DFT results

Crystal; Space group; Functional; Result
Al₈Fe₄Tb; I4/mmm; r2SCAN; "field gradient Vzz (Fe) -2.26 ×10²¹ V/m²; field gradient's asymmetry (Fe) 0.24"
AcRbS₂; R3̄m; r2SCAN+rVV10; "field gradient Vzz (Rb) -3.26 ×10²¹ V/m²; field gradient's asymmetry (Rb) 0.00; quadrupole coupling size (Rb) 10.5 MHz; highest NQR line (Rb) 5.27 MHz; field gradient Vzz (Ac) 14.7 ×10²¹ V/m²; field gradient's asymmetry (Ac) 0.00"
C22H20F4I2N4O2; P-1; r2SCAN+rVV10; "field gradient Vzz (O) -14.0 ×10²¹ V/m²; field gradient's asymmetry (O) 0.42; quadrupole coupling size (O) 8.68 MHz; highest NQR line (O) 2.52 MHz; field gradient Vzz (I) 133 ×10²¹ V/m²; field gradient's asymmetry (I) 0.07"
Be₅Ir; F4̄3m; r2SCAN; field gradient Vzz (Ir) 0.00 ×10²¹ V/m²
Y2Pd; Pnma; r2SCAN; "field gradient Vzz (Pd) 7.70 ×10²¹ V/m²; field gradient's asymmetry (Pd) 0.53; quadrupole coupling size (Pd) 123 MHz; highest NQR line (Pd) 35.1 MHz"
BaBiO₅As; C2/m; r2SCAN; "field gradient Vzz (Ba) -12.0 ×10²¹ V/m²; field gradient's asymmetry (Ba) 0.53; quadrupole coupling size (Ba) 68.4 MHz; highest NQR line (Ba) 35.8 MHz; field gradient Vzz (Bi) -85.0 ×10²¹ V/m²; field gradient's asymmetry (Bi) 0.64"
Tl2SrP2O6; C2/m; r2SCAN; "field gradient Vzz (Tl) 5.42 ×10²¹ V/m²; field gradient's asymmetry (Tl) 0.22; field gradient Vzz (Sr) 1.48 ×10²¹ V/m²; field gradient's asymmetry (Sr) 0.66; quadrupole coupling size (Sr) 10.9 MHz; highest NQR line (Sr) 1.75 MHz"
Li2PbCdF8; Cmmm; r2SCAN; "field gradient Vzz (Cd) -14.9 ×10²¹ V/m²; field gradient's asymmetry (Cd) 0.73"
NiCoSc₂; P4/mmm; r2SCAN; "field gradient Vzz (Sc) 0.42 ×10²¹ V/m²; field gradient's asymmetry (Sc) 0.00; quadrupole coupling size (Sc) 2.26 MHz; highest NQR line (Sc) 0.484 MHz; field gradient Vzz (Co) 0.99 ×10²¹ V/m²; field gradient's asymmetry (Co) 0.00"
Pd₉Ta₂Mg; I4/mmm; r2SCAN; "field gradient Vzz (Mg) 0.01 ×10²¹ V/m²; field gradient Vzz (Ta) -7.12 ×10²¹ V/m²; field gradient's asymmetry (Ta) 0.00; quadrupole coupling size (Ta) 546 MHz; highest NQR line (Ta) 117 MHz"
Co2Ni9Ir; P4/mmm; r2SCAN; "field gradient Vzz (Co) 5.22 ×10²¹ V/m²; field gradient's asymmetry (Co) 0.00; quadrupole coupling size (Co) 53.1 MHz; highest NQR line (Co) 11.4 MHz"
Cr₂N; P3̄1m; r2SCAN; "field gradient Vzz (Cr) 2.44 ×10²¹ V/m²; field gradient's asymmetry (Cr) 0.27; quadrupole coupling size (Cr) 8.85 MHz; highest NQR line (Cr) 4.48 MHz"
TiBa₂Te₄; P2₁/m; r2SCAN+rVV10; "field gradient Vzz (Ti) 1.39 ×10²¹ V/m²; field gradient's asymmetry (Ti) 0.65; quadrupole coupling size (Ti) 8.31 MHz; highest NQR line (Ti) 1.70 MHz"
SnNi₄Mn; C2/m; r2SCAN; "field gradient Vzz (Mn) 2.50 ×10²¹ V/m²; field gradient's asymmetry (Mn) 0.75; quadrupole coupling size (Mn) 20.0 MHz; highest NQR line (Mn) 5.50 MHz; field gradient Vzz (Sn) 4.98 ×10²¹ V/m²; field gradient's asymmetry (Sn) 0.98"
MgK₂B₄N₄H₂₀; I4₁/a; r2SCAN; "field gradient Vzz (K) -1.84 ×10²¹ V/m²; field gradient's asymmetry (K) 0.96; quadrupole coupling size (K) 2.68 MHz; highest NQR line (K) 1.53 MHz; field gradient Vzz (Mg) -0.70 ×10²¹ V/m²; field gradient's asymmetry (Mg) 0.00"
BaBiP₂O₈; P3̄; r2SCAN; "field gradient Vzz (Ba) 6.44 ×10²¹ V/m²; field gradient's asymmetry (Ba) 0.00; quadrupole coupling size (Ba) 36.7 MHz; highest NQR line (Ba) 18.4 MHz; field gradient Vzz (Bi) -10.3 ×10²¹ V/m²; field gradient's asymmetry (Bi) 0.00"
ordered Fe₃Ga₀.₂Al₀.₈; P4/mmm; r2SCAN; "field gradient Vzz (Ga) 0.47 ×10²¹ V/m²; field gradient's asymmetry (Ga) 0.00; quadrupole coupling size (Ga) 1.93 MHz; highest NQR line (Ga) 0.963 MHz"
Ca2RhH5; I4mm; r2SCAN; "field gradient Vzz (Ca) -0.78 ×10²¹ V/m²; field gradient's asymmetry (Ca) 0.05; quadrupole coupling size (Ca) 0.774 MHz; highest NQR line (Ca) 0.166 MHz; field gradient Vzz (Rh) -6.03 ×10²¹ V/m²; field gradient's asymmetry (Rh) 0.00"
scheelite-type BiLiF₄; -; r2SCAN; "field gradient Vzz (Li) 0.091 ×10²¹ V/m²; field gradient's asymmetry (Li) 0.00; quadrupole coupling size (Li) 0.088 MHz; highest NQR line (Li) 0.044 MHz; field gradient Vzz (Bi) -3.14 ×10²¹ V/m²; field gradient's asymmetry (Bi) 0.00"
Y2Ta2GeSi; P4mm; r2SCAN; "field gradient Vzz (Ta) 6.38 ×10²¹ V/m²; field gradient's asymmetry (Ta) 0.21; quadrupole coupling size (Ta) 489 MHz; highest NQR line (Ta) 104 MHz; field gradient Vzz (Ge) 0.17 ×10²¹ V/m²; field gradient's asymmetry (Ge) 0.00"
Y2RhIr4Ge3; P-4m2; r2SCAN; "field gradient Vzz (Y) -2.78 ×10²¹ V/m²; field gradient's asymmetry (Y) 0.58; field gradient's asymmetry (Rh) 0.00"
RhLa₂Ge; Amm2; r2SCAN; "field gradient Vzz (Rh) -9.15 ×10²¹ V/m²; field gradient's asymmetry (Rh) 0.40; field gradient Vzz (Ge) -4.32 ×10²¹ V/m²; field gradient's asymmetry (Ge) 0.68; quadrupole coupling size (Ge) 20.5 MHz; highest NQR line (Ge) 3.28 MHz"
BiRhBaSb; Cmcm; r2SCAN+rVV10; "field gradient Vzz (Bi) -60.9 ×10²¹ V/m²; field gradient's asymmetry (Bi) 0.52; quadrupole coupling size (Bi) 621 MHz; highest NQR line (Bi) 101 MHz; field gradient Vzz (Sb) -16.9 ×10²¹ V/m²; field gradient's asymmetry (Sb) 0.14"
BiTl₂CsBr₆; R3; r2SCAN+rVV10; "field gradient Vzz (Cs) 6.02 ×10²¹ V/m²; field gradient's asymmetry (Cs) 0.00; quadrupole coupling size (Cs) 0.499 MHz; highest NQR line (Cs) 0.107 MHz; field gradient Vzz (Bi) -1.08 ×10²¹ V/m²; field gradient's asymmetry (Bi) 0.00"